Simulation summary

Ca8Zn2Ga (Cm) was studied in DFT (r2SCAN), where its volume equals 33.8 Å^3/atom. Fr$_{2}$PuCl$_{6}$ (No. 164) was studied in r2SCAN+U, where its E above hull equals 0.0 meV per atom and its ρ$_{calc}$ equals 4.86 g cm⁻³. Within r2SCAN+U, NbVO4 (C2/c) is found to have an elastic constant C$_{11}$ of 350 GPa, an elastic constant C$_{12}$ of 75.7 GPa, an elastic constant C$_{13}$ of 253 GPa, an elastic constant C$_{22}$ of 206 GPa, an elastic constant C$_{23}$ of 126 GPa and an elastic constant C$_{33}$ of 366 GPa. Within hybrid DFT (HSE06), a nitrogen substitutional on oxygen in Ba$_{5}$SrO$_{6}$ (No. 12) (site 4i at 0.26 0 0.75) is found to have a (0/-) level relative to the valence band maximum of 2.21 eV and a (0/-) level's depth below the conduction band minimum of 1.27 eV. NbRh$_{2}$Hg (No. 139) (-2% biaxial strain in the (001) plane) was studied in SevenNet-l3i5 (machine-learned potential) (remark: without LO-TO splitting), where its ω$_{max}$(Γ) equals 174 cm-1. Sc$_{6}$ZnP$_{2}$S$_{3}$ (No. 12) was studied in DFT (r2SCAN), where its elastic constant C$_{46}$ equals -20.2 GPa. CaIrSn (No. 189) was studied in DFT (r2SCAN), where its electric field gradient V$_{zz}$ at Ca equals -1.35 ×10²¹ V/m², its (V$_{xx}$ − V$_{yy}$)/V$_{zz}$ at the Ca site equals 0.12, its magnitude of e²qQ/h at the Ca site equals 1.33 MHz, its highest Ca NQR frequency equals 0.284 MHz, its electric field gradient V$_{zz}$ at Sn equals -6.23 ×10²¹ V/m² and its (V$_{xx}$ − V$_{yy}$)/V$_{zz}$ at the Sn site equals 0.41. Within DFT (r2SCAN), ScMgPd4Ga2 (R-3m) is found to have a theoretical band gap of 0.00 eV. the In$_{0.125}$Al$_{0.875}$As$_{0.25}$Sb$_{0.75}$/In$_{0.375}$Al$_{0.5}$Ga$_{0.125}$As$_{0.5}$Sb$_{0.5}$ interface on AlSb(001) was studied in HSE06+SOC, where its conduction-band offset (second layer minus the first layer) equals -0.374 eV, its valence-band offset (first layer minus the second layer) equals -0.0121 eV, its theoretical E$_{g}$(first layer) equals 1.34 eV and its theoretical E$_{g}$(second layer) equals 0.949 eV. Ga2GeTe (I-42d) was studied in DFT (r2SCAN), where its magnetization M equals 0.00 μB per atom. Within DFT (r2SCAN), La$_{5}$Sc$_{3}$ (No. 65) is found to have a cohesive energy of 3.89 eV atom⁻¹ and a ρ$_{calc}$ of 5.36 g cm⁻³. an Ir (001) coating on Li$_{2}$CO$_{3}$ (001) (zabuyelite type) was studied in r2SCAN+rVV10 (remark: this method failed a lab check: a work of adhesion's change between two substrates), where its interfacial cleavage energy equals 0.51 J/m², its work of adhesion (capped at twice the metal surface energy) equals 0.51 J/m² and its equilibrium contact angle equals 149 degrees. Within r2SCAN+rVV10, Ba$_{6}$PN$_{2}$I$_{3}$ (No. 12) is found to have an E above hull of 17 meV per atom, a cohesive energy of 4.00 eV atom⁻¹, a ρ$_{calc}$ of 5.16 g cm⁻³ and an E$_{form}$ (SOC) of -1.422 eV atom⁻¹. Within hybrid DFT (HSE06), Mg2TaO3 (P-3m1) is found to have a theoretical band gap of 0.00 eV. YCrF$_{6}$ (No. 225) was studied in r2SCAN+U, where its largest spin magnetic moment in an atom-centered sphere equals 2.41 μ_B. Within hybrid DFT (HSE06), BaIrH$_{6}$ (No. 166) is found to have a lowest zone-centre optic mode frequency (negative when imaginary) of -2511 cm-1.